nickel sulfate (Cmcm) by r2SCAN+rVV10 -> net spin moment 0.00 μB/atom
antiperovskite potassium auride oxide, 1.5 GPa by LDA -> computed E_gap 0.33 eV
Ba2Sr2Ti3GeO12 (R-3m) by a fit to the RPA's screening (on r2SCAN's bands) -> inverse screening length 1.41 Å⁻¹
Cs2AgF4 (Cmce) by r2SCAN+rVV10 -> computed E_gap 0.65 eV; vs lab value: Cs2AgF4 (phase not stated): optical gap 2.2 eV (charge-transfer absorption, optical absorption)
In2SnS4 (Fd-3m) by r²SCAN -> net spin moment 0.00 μB/atom
Na2PdTeSe (Cmc21) by r2SCAN, of the electrons alone -> optical anisotropy Δn 1.204
laurite (ruthenium disulfide) by GW (G₀W₀@PBE) -> computed E_gap 0.55 eV; vs lab value: band gap 1.3 eV
ordered Na0.5Li0.5VO3 (R3) by r²SCAN -> net spin moment 0.00 μB/atom
BaAlSnH (P3m1) by r²SCAN -> calculated density 4.81 g/cc, energy above the lowest-energy combination of other phases -91 meV/atom, cohesion energy 3.42 eV atom⁻¹
NbVSi (P3m1) by PBEsol -> formation energy 0.02 eV atom⁻¹
Rb2TcI6 (Fm-3m) by r2SCAN+rVV10 -> calculated density 4.80 g/cc, energy above the lowest-energy combination of other phases -53 meV/atom, cohesion energy 2.82 eV atom⁻¹
Cs3PSe4 (Pnma) by r2SCAN+rVV10 -> formation energy -1.10 eV atom⁻¹
α-silicon nitride by HSE06 -> formation energy -1.19 eV atom⁻¹; vs lab value: formation enthalpy -828.9 kJ/mol (α)
NaSb(BO3)2 (R-3) by HSE06, on the structure from r2SCAN -> HSE06 electronic dielectric constant 2.84
ordered Sc0.5In0.5N (R-3m) by r²SCAN -> lowest zone-center optical phonon frequency (negative if imaginary) 136.4 1/cm
CaBe2N2 (I4/mcm) by PET-OMAD-S (machine-learned potential) -> average κL at 300 K 13.37 W/(m·K), in-plane (⊥ c) lattice thermal conductivity at 300 K 17.18 W/(m·K), lattice thermal conductivity in the c direction at 300 K 5.741 W/(m·K), lattice thermal conductivity (κxx + κyy + κzz)/3 at 300 K with one isotope per element 13.58 W/(m·K)
NpPt15Al4 (P4/mmm) by PBEsol -> calculated density 18.02 g/cc, total density of states (TDOS) at EF 1.05 per eV per atom
rhombohedral LaAlO3 (R-3c), +1% biaxial strain in the (0001) plane by PBEsol (remark: without LO-TO splitting) -> top zone-centre optical mode 734 1/cm
Ba3Y2O6 (I4/mmm) by HSE06 -> computed minimum direct band gap 3.99 eV
Li2CaSi3 (P2/c) by r²SCAN -> total solar absorptance of a smooth, flat surface 53 %, −ε′/ε″ (250 nm) 0.55, reflectance at 250 nm 55 %, light transmittance τv of a layer of thickness 10 nm under daylight illumination 25 %
L12 YPd3 by r²SCAN -> second-largest principal plasma energy ħω_p as a fraction of the largest 1
orthorhombic cesium tin bromide (Pnma) by r2SCAN+rVV10 -> mean atomic volume 38.0 A^3/atom
YRhSb (F-43m), (111) surface by r²SCAN -> E_surf 1.18 J m⁻²
Na2Ni3O6 (C2/m) by HSE06 -> max. atomic moment 1.69 Bohr magnetons, magnetisation μ0M 0.00 T, ferromagnetic stabilization energy relative to the lowest competing magnetic order -2 meV per magnetic atom
cubic perovskite strontium ferrate(IV) by r²SCAN -> calculated density 5.66 g/cc, energy above the lowest-energy combination of other phases -27 meV/atom, cohesion energy 5.28 eV atom⁻¹, total density of states (TDOS) at EF 0.17 per eV per atom; vs lab value: density 5.488 g/cm³ (perovskite, from unit-cell volume)
Li17Mg12 (I-43m) by PBEsol -> formation energy -0.01 eV atom⁻¹
NaTl3Be2F8 (P-3m1) by r2SCAN+rVV10 -> G-modulus 18 GPa, elastic modulus 48 GPa
TeSO6 (R-3), neutral Te vacancy, 32-atom cell by LDA -> computed max. energy gap near EF 0.601 eV, computed energy of the lowest unoccupied state relative to the highest occupied state 0.000 eV
BrCl (C2/m) by HSE06 -> computed minimum direct band gap 2.78 eV
Mg6SSe5 (P3m1) by LAK -> computed minimum vertical band gap 3.685 eV
Ca2Pt3O8 (R-3m), neutral point defect Cu_i, 26-atom simulation cell, with respect to the elemental phases by PBE -> defect formation energy 2.04 eV
Zr2Au2In (P4/mbm) by r2SCAN, for the best-conducting or the mean polarisation (remark: above a zero of ε1 at 0.72 eV that is too damped to count) -> ħω_p of the lowest plasmon (most conductive polarisation or polarisation average) 13.48 eV